First-principles data

Cu2BeSiTe4 in I-42m by r2SCAN with spin–orbit coupling (remark: The undoped crystal's own electrons and holes change the coefficient by 10 μV/K or more up to 10¹⁸ per cm³ at 300 K, up to 10¹⁹ at 600 K and up to 10²⁰ at 900 K, and the second set's often at heavier doping and lower temperature too. Those values, of which some even have their sign reversed, hang on the gap, and on giving electrons and holes the same relaxation time. r2SCAN usually makes a gap too narrow. HSE06 gives these bands a gap of 0.64 eV) -> undoped Seebeck coefficient (300 K) -49 μV/K, undoped Seebeck coefficient (600 K) -43 μV/K, undoped Seebeck coefficient (900 K) -22 μV/K
Ca3Si2N2 in P2_1/m by DFT-r2SCAN -> states at the Fermi level per eV per atom of its element (Ca 3d) 0.11, states at the Fermi level per eV per atom of its element (Si 3p) 0.21, states at the Fermi level per eV per atom of its element (N 2p) 0.068
Ba2AgBi in Fm-3m by r2SCAN shifted to the HSE06 gap with spin–orbit coupling -> direct absorption at 589 nm 39 per μm, efficiency of an ideal solar cell 0.5 μm thick by direct absorption 2.1 %
C10H18O6Zn in P2_1/c by r2SCAN+rVV10 -> mean Bader basin volume (Zn) 8.6 Å³, mean Bader basin volume (H) 5.4 Å³, mean Bader basin volume (C) 9.1 Å³, mean Bader basin volume (O) 16.4 Å³